With DFT-PBEsol, we obtain for CaMnSe2O8 (C2/m) a Debye temperature from elastic constants of 368.0 K.

With PET-MAD-S 1.6 (machine-learned potential), we obtain for In5P4Sb (Imm2) a Debye temperature from elastic constants of 261.0 K.

Calculations on calcium mercury fluoride (CaHgF4) (P4/mmm) with DFT-PBEsol yield a Debye temperature from elastic constants of 290.4 K.

With DFT-HSE06, we obtain for PtCuAgZn intermetallic (P4mm) a Debye temperature from elastic constants of 262.3 K.

Calculations on Hf2VAu (P4/mmm) with DFT-PBEsol yield a Debye temperature from elastic constants of 209.9 K.

With vdW-DF3-opt1, we obtain for potassium gallium hydride (K2GaH5) (P4/mmm) a Debye temperature from elastic constants of 367.5 K.

Calculations on Ag2Al2SSe3 (C2) with PET-OMAD-S (machine-learned potential) yield a Debye temperature from elastic constants of 221.0 K.

Calculations on ScMo5 (C2/m) with DFT-PBEsol yield a Debye temperature from elastic constants of 429.5 K.